r2SCAN predicts that K4CdO3 (space group Cc) has an effective mass of electrons normal to the (100) plane of 0.45 m_0, an electron effective mass along b of 0.52 m_0 and an electron mass parallel to the c-axis of 0.54 m_0. r2SCAN+rVV10 predicts that TaO2Br (space group Cmcm) has an electron effective mass me* along the a direction of 0.28 m_0 and an electron mass parallel to the c-axis of 0.43 m_0. r2SCAN+rVV10 gives C6H5Ag2BrO5S (space group P21/c) an electron effective mass along b of 5.8 m_0, an electron effective mass at 3° from the normal to the ab plane of 8.8 m_0 and an electron mass 3° off the a-axis of 21 m_0. r2SCAN+rVV10 predicts that Rb2BaHg2S4 (space group C2/m) has an electron effective mass along b of 0.23 m_0, an electron effective mass at 29° from the normal to the ab plane of 0.33 m_0 and an electron effective mass at 8° from [10−1] of 0.38 m_0. r2SCAN+rVV10 gives Cs2LiCdBr5 (space group Cmc21) an electron effective mass me* along the a direction of 0.39 m_0, an electron effective mass along b of 0.52 m_0 and an electron mass parallel to the c-axis of 0.58 m_0. r2SCAN+rVV10 gives K2TlScCl6 (space group R3) a conduction-band effective mass parallel to the ab plane of 3.7 m_0 and an electron mass parallel to the c-axis of 3.4 m_0. r2SCAN+U gives BaLa3Ti4O12 (space group P1) an electron mass 19° off the a-axis of 1.4 m_0, an effective mass of electrons at an angle of 20° to the crystallographic b axis of 1.9 m_0 and an electron effective mass at 7° from the normal to the ab plane of 2.2 m_0. r2SCAN+U predicts that V4OF11 (space group P-1) has a me* at 14° from the (010) plane normal of 28 m_0. r2SCAN+rVV10 predicts that CsSbSe2 (space group P21/c) has an effective electron mass at 2° to the c direction of 0.21 m_0, an electron effective mass along b of 0.61 m_0 and an effective mass of electrons at an angle of 2° to the normal of the (100) plane of 4.6 m_0. r2SCAN+U gives KCuVCl5 (space group C2/c) an electron effective mass along b of 3.0 m_0, an electron mass 5° off the a-axis of 6.5 m_0 and an electron effective mass at 5° from the normal to the ab plane of 10 m_0. r2SCAN predicts that CsBaB3O6 (space group P321) has a conduction-band effective mass parallel to the ab plane of 0.63 m_0 and an electron mass parallel to the c-axis of 0.49 m_0. r2SCAN gives NaSrP3O9 (space group P-1) an electron mass 6° off the a-axis of 0.48 m_0, an electron effective mass at 22° from [1−1−1] of 0.51 m_0 and an electron effective mass at 20° from [01−1] of 0.58 m_0. r2SCAN+rVV10 gives C10H10Cl2N2S2Zn (space group C2/c) an effective mass of electrons at an angle of 21° to the normal of the (100) plane of 4.3 m_0, an electron effective mass along b of 4.6 m_0 and an electron effective mass at 6° from [10−1] of 7.8 m_0. r2SCAN+rVV10 gives YAgSnTe3 (space group P21/m) an effective electron mass at 9° to the c direction of 0.19 m_0, an electron effective mass along b of 0.48 m_0 and an effective mass of electrons at an angle of 9° to the normal of the (100) plane of 1.2 m_0. r2SCAN+rVV10 predicts that Rb3Ce2YSe6 (space group C2/m) has an electron mass 3° off the a-axis of 8.8 m_0, an electron effective mass along b of 9.3 m_0 and an electron effective mass at 3° from the normal to the ab plane of 15 m_0. r2SCAN+rVV10 predicts that SbF3 (space group Ama2) has an electron mass parallel to the c-axis of 1.4 m_0, an electron effective mass me* along the a direction of 1.6 m_0 and an electron effective mass along b of 1.9 m_0. r2SCAN+U gives lepidocrocite (FeO2H) (space group Cmcm) an electron effective mass me* along the a direction of 1.2 m_0 and an electron effective mass along b of 14 m_0. r2SCAN gives La3CoInS7 (space group P63) an electron mass parallel to the c-axis of 5.3 m_0. r2SCAN gives Sr2B2O5 (space group Immm) an electron mass parallel to the c-axis of 0.51 m_0, an electron effective mass me* along the a direction of 0.59 m_0 and an electron effective mass along b of 0.67 m_0. r2SCAN predicts that YNbON2 (space group P1) has an electron effective mass at 12° from [1−10] of 0.40 m_0, an electron effective mass at 13° from [110] of 0.65 m_0 and a me* (⊥ ab) of 31 m_0. r2SCAN+U gives NaBaCr2F9 (space group P21/c) an electron mass 9° off the a-axis of 8.2 m_0 and an electron effective mass at 9° from the normal to the ab plane of 35 m_0. r2SCAN gives Sr2CuIrO6 (space group I4/m) a conduction-band effective mass parallel to the ab plane of 1.4 m_0 and an electron mass parallel to the c-axis of 8.1 m_0. r2SCAN+U predicts that MgFe4(PO4)4 (space group P-1) has a me* at 5° from the (010) plane normal of 39 m_0. r2SCAN predicts that GdCuO2 (space group P63/mmc) has a conduction-band effective mass parallel to the ab plane of 0.96 m_0 and an electron mass parallel to the c-axis of 1.5 m_0.